1. Co2UN2 in No. 166: r2SCAN volume 13.7 Å³ per atom
2. Mg2ScSbO6 in No. 146: r2SCAN electron Frohlich coupling 1.79, electron polaron binding 151 meV, electron polaron mass 0.74 m_e, mean longitudinal polar phonon 82 meV
3. C13H14O4 in P-1: r²SCAN+rVV10 energy above hull 315 meV/atom, cohesive energy 4.82 eV/atom, density 1.33 g/cm³
4. AgSn4Se8 in R-3m: r²SCAN+rVV10 reflectance (450 nm) 33 %, reflectance (550 nm) 31 %, reflectance (633 nm) 29 %, reflectance (650 nm) 29 %
5. Nb2VPd9 in No. 123: r²SCAN with spin–orbit coupling orbital moments (spins along c, Nb) -0.015 μB, orbital moments (spins along a, Nb) -0.011 μB
6. CuPdAsSe2 in No. 36: r2SCAN elastic constant (C11) 129 GPa, elastic constant (C12) 84.5 GPa, elastic constant (C13) 55.9 GPa, elastic constant (C22) 134 GPa, elastic constant (C23) 58.7 GPa, elastic constant (C33) 169 GPa
7. Ba3Hf2Se7 in No. 139, p-type conduction: HSE06 with spin–orbit coupling Seebeck coefficient at 600 K (doping 1e+18 per cm³) 638 μV/K, Seebeck coefficient at 600 K (doping 1e+19 per cm³) 442 μV/K, Seebeck coefficient at 600 K (doping 1e+20 per cm³) 259 μV/K, Seebeck coefficient at 600 K (doping 1e+21 per cm³) 143 μV/K
8. Ag2Ga2Se3S in No. 5, vacant Ga site (Va_Ga): r²SCAN with HSE06 band edges unpaired electrons (charge +2) 1, unpaired electrons (charge +1) 0.00, unpaired electrons (charge 0) 1, unpaired electrons (charge -1) 0.00, unpaired electrons (charge -3) 0.00
9. BP(110)/cubic C(110): r²SCAN+rVV10 with HSE06 band edges valence offset (film less substrate) 0.998 eV, conduction offset (film less substrate) -2.36 eV
10. CrB-type YSi in Cmcm: PBEsol volume 21.1 Å³ per atom
11. elpasolite-type (NH4)2NaGaF6: DD-r²SCANH with spin-orbit coupling calculated band gap 12.34 eV
12. CaCuTeO5 in C2/c: r2SCAN gap slope with pressure 32.9 meV/GPa, calculated gap slope with log volume -3.41 eV, calculated least direct gap slope with log volume -3.13 eV, log moment slope with log volume -0.12, hydrostatic bulk modulus 104 GPa
13. Hf4ON in No. 14: the RPA on formation and cohesion (on r²SCAN's orbitals) cohesive energy by the RPA 6.96 eV per atom, formation energy by the RPA -1.53 eV per atom
14. CO2 in No. 62, at 0.5 GPa: LDA calculated smallest direct gap 7.372 eV
15. La2Cu2In in P4/mbm, (211) surface: r2SCAN surface energy 0.97 J/m²
16. AgAuF4 in No. 140, S incorporated on the F sublattice (S_F), in the growth regime where the defect forms most readily: r²SCAN with HSE06 band edges formation energy with Fermi level in mid gap 3.33 eV